Kwant, on bands from HSE06 with spin-orbit coupling run on Mg₃Ga₂Sb₂TeSe₂ (Imm2, orthorhombic), donors: 5, acceptors: 5, bias: 0.3 finished: tunnelling current density under 0.3 V reverse bias = 4.3 log₁₀ of A/cm², zero-bias tunnelling resistance-area product R0A = -4 log₁₀ of Ω cm², peak tunnelling current density under forward bias = 2.4 log₁₀ of A/cm²